DFT results

Q: What does hybrid DFT (HSE06) give for GaAlTe2 in P-6m2, no. 187?
A: The theoretical minimum direct band gap is 1.80 eV.

Task: estimate the DFT (PBEsol) result for MgZrS2 in P4/mmm, no. 123.
Answer: density 4.29 g/cm^3 and DOS at the Fermi level 0.56 per eV per atom